Calculated properties

With MACE-MPA-0 (machine-learned potential), we obtain for orthorhombic Zr₂Ir₃Ni₃ (space group Pmmm, No. 47) a volume of the unit cell of 117.8 Å³, a number of formula units Z of 1 and a volume per atom of 14.72 Å³. With DFT (PBEsol), we obtain for Ta2Co2AlSb (space group I-42d) a conventional cell volume of 389.5 Å³ and a number of atoms in the cell of 24. Calculations on triclinic In₄Sn₃O₁₂ (space group P1̄, No. 2) with DFT (r2SCAN) yield a conventional cell volume (19 atoms) of 231.8 Å³. With HSE06+D3, we obtain for tetragonal Na₂CdSnS₄ (space group I4̄, No. 82) a conventional cell volume of 401.8 Å³, a number of atoms in the cell of 16 and a volume per atom of 25.11 Å³. With DFT (r2SCAN), we obtain for orthorhombic NbTaW₂ (space group Cmm2, No. 35) a cell volume V of 134.6 Å³ and a number of formula units Z of 2. Calculations on LiCrN2 (space group Pna21) with DFT (r2SCAN) yield a conventional cell volume (16 atoms) of 175.2 Å³. Calculations on hexagonal Mg₄AsBr₄Cl (space group P6̄, No. 174) with DFT (PBEsol) yield a cell volume V of 274.7 Å³, a number of formula units Z of 1 and a volume per atom of 27.47 Å³. Calculations on cubic Ta₆AlSi (space group Pm3̄, No. 200) with DFT (PBE) yield a conventional cell volume of 137.8 Å³ and a number of formula units Z of 1. With PET-MAD-S 1.6 (machine-learned potential), we obtain for SrAl2Po4 (space group I422) a conventional cell volume (Z = 2) of 508.1 Å³. Calculations on cubic LiZrIrSn (space group F4̄3m, No. 216) with PET-OMat-S (machine-learned potential) yield a volume of the unit cell of 273.1 Å³, a number of atoms in the cell of 16 and a volume per atom of 17.07 Å³. Calculations on Fe9O10 (space group P-1) with r2SCAN+U yield a volume of the conventional unit cell (19 atoms) of 198.4 Å³ and a volume per atom of 10.44 Å³. Calculations on cubic NbTi (space group Pm3̄m, No. 221) with SCAN yield a volume of the conventional unit cell (2 atoms) of 34.59 Å³. Calculations on NaLaGa8 (space group C2/m) with DFT (PBE) yield a unit cell volume (Z = 2) of 422.8 Å³. With r2SCAN+rVV10, we obtain for trigonal MgCd₂Zn₃S₃Se₃ (space group P31m, No. 157) a unit cell volume (Z = 1) of 278.5 Å³. Calculations on tetragonal MgLa₂Ni₂ (space group P4/mbm, No. 127) with DFT (PBEsol) yield a unit cell volume of 216.7 Å³ and a number of atoms in the cell of 10. Calculations on tetragonal ScNb₃C₃ (space group P4₂/mnm, No. 136) with DFT (r2SCAN) yield a unit cell volume (Z = 4) of 370.2 Å³. With DFT (r2SCAN), we obtain for In4BSb2As3 (space group R3m) a unit-cell volume (hexagonal axes) of 848.1 Å³ and a number of formula units Z of 3. With DFT (PBEsol), we obtain for CaIn2Ir4Sn4 (space group I-42m) a unit-cell volume of 466.6 Å³ and a number of formula units Z of 2. With DFT (PBEsol), we obtain for CaPdH6 (space group R-3m) a unit cell volume (hexagonal axes) of 210.2 Å³ and a number of atoms in the cell of 24. With SevenNet-l3i5 (machine-learned potential), we obtain for Rh3Cu3In2 (space group R-3m) a volume of the unit cell (hexagonal axes, Z = 3) of 366.9 Å³. With PBE+U, we obtain for Na2NiAlF7 (space group Imma) a cell volume V of 539.9 Å³ and a number of formula units Z of 4. With DFT (PBEsol), we obtain for ferruccite (sodium fluoborate) (space group Cmcm, No. 63) a conventional cell volume of 288.0 Å³ and a number of atoms in the cell of 24. With DFT (PBE), we obtain for cubic Pr₆Ni₆P₁₇ (space group I4̄3m, No. 217) a volume of the conventional unit cell (Z = 2) of 1041 Å³. Calculations on SnAs2S (space group Pm) with r2SCAN+rVV10 yield a conventional cell volume of 213.8 Å³ and a number of formula units Z of 2. Calculations on tetragonal PbSnO₂ (space group P4mm, No. 99) with PBE+D3 yield a volume of the unit cell of 79.09 Å³ and a number of formula units Z of 1. With DFT (r2SCAN), we obtain for tetragonal strontium azide (Sr(N₃)₂) (space group I422, No. 97) a unit cell volume (Z = 2) of 208.3 Å³. Calculations on tetragonal Sc₄ZrRh (space group P4/mmm, No. 123) with DFT (r2SCAN) yield a cell volume (Z = 1) of 131.1 Å³. Calculations on hexagonal CsCuTe (space group P6₃/mmc, No. 194) with hybrid DFT (HSE06) yield a unit cell volume (Z = 2) of 205.5 Å³ and a volume per atom of 34.25 Å³. Calculations on cubic Hf₃SnO₈ (space group P4̄3m, No. 215) with SOGGA11 yield a cell volume (Z = 1) of 132.0 Å³ and a volume per atom of 11.00 Å³. Calculations on gamma-titanium aluminide with DFT (r2SCAN) yield a unit cell volume (2 atoms) of 32.11 Å³ and a volume per atom of 16.06 Å³. Calculations on monoclinic In₄PSb₃ (space group Cm, No. 8) with MACE-MPA-0 (machine-learned potential) yield a cell volume V of 535.7 Å³ and a number of formula units Z of 2. With DFT (r2SCAN), we obtain for NaInSe2 (space group I-42d) a unit cell volume (16 atoms) of 485.5 Å³ and a volume per atom of 30.35 Å³.